HfNI on PtSTe by HSE06 with r2SCAN's spin-orbit shift → calculated bandgap of PtSTe 1.230 eV, calculated bandgap of HfNI 1.367 eV
MoSeS/WTe<sub>2</sub> van der Waals heterostructure by HSE06 with r2SCAN's spin-orbit shift → calculated bandgap of WTe<sub>2</sub> 1.14 eV, calculated bandgap of MoSeS 1.94 eV
SnS<sub>2</sub>/Mo<sub>x</sub>W<sub>1−x</sub>Te<sub>2</sub> (x = 0.25) van der Waals heterostructure by HSE06 with r2SCAN's spin-orbit shift (remark: unreliable, as it has next to no gap) → calculated bandgap of Mo<sub>0.25</sub>W<sub>0.75</sub>Te<sub>2</sub> 1.223 eV, calculated bandgap of SnS<sub>2</sub> 2.457 eV
BiTeBr on antimonene by HSE06 with r2SCAN's spin-orbit shift (remark: unreliable, as it has next to no gap) → calculated bandgap of antimonene 1.47 eV, calculated bandgap of BiTeBr 1.41 eV
WTeS/PtSeTe van der Waals heterostructure by HSE06 with r2SCAN's spin-orbit shift → calculated bandgap of PtSeTe 1.13 eV, calculated bandgap of WTeS 1.65 eV
In2Se3-oct on HfNI by HSE06 with r2SCAN's spin-orbit shift (remark: unreliable, as it has next to no gap) → calculated bandgap of HfNI 1.367 eV, calculated bandgap of In<sub>2</sub>Se<sub>3</sub>-oct 1.504 eV
SnO/BiTeI van der Waals heterostructure by HSE06 with r2SCAN's spin-orbit shift → calculated bandgap of BiTeI 1.17 eV, calculated bandgap of SnO 3.96 eV
MoTeS/Mo<sub>x</sub>W<sub>1−x</sub>Te<sub>2</sub> (x = 0.5) van der Waals heterostructure by HSE06 with r2SCAN's spin-orbit shift → calculated bandgap of Mo<sub>0.5</sub>W<sub>0.5</sub>Te<sub>2</sub> 1.29 eV, calculated bandgap of MoTeS 1.49 eV
GaS on ZrNI by HSE06 with r2SCAN's spin-orbit shift → calculated bandgap of ZrNI 1.168 eV, calculated bandgap of GaS 3.297 eV
SnSe2 on InSe by HSE06 with r2SCAN's spin-orbit shift → calculated bandgap of InSe 2.39 eV, calculated bandgap of SnSe<sub>2</sub> 1.45 eV
YOI on PdS2 by HSE06 with r2SCAN's spin-orbit shift → calculated bandgap of PdS<sub>2</sub> 2.21 eV, calculated bandgap of YOI 4.44 eV
MoSe<sub>2</sub>/MoTe<sub>2</sub> van der Waals heterostructure by HSE06 with r2SCAN's spin-orbit shift → calculated bandgap of MoTe<sub>2</sub> 1.37 eV, calculated bandgap of MoSe<sub>2</sub> 1.79 eV
HfSeS/ZrS<sub>2</sub> van der Waals heterostructure by HSE06 with r2SCAN's spin-orbit shift → calculated bandgap of ZrS<sub>2</sub> 1.981 eV, calculated bandgap of HfSeS 1.411 eV